Computed values

Rb2 Re3 Se6 in C2/c, no. 15 by r2SCAN+rVV10 => energy above the convex hull 0.0 meV/atom, cohesive energy of the solid 4.60 eV/atom, mass density 7.23 g/cc, formation enthalpy with spin-orbit coupling -0.768 eV/atom
As2 K4 Pd1 S8 in P-1, no. 2 by r2SCAN+rVV10 => energy above the convex hull 0.0 meV/atom, cohesive energy of the solid 3.44 eV/atom, mass density 2.82 g/cc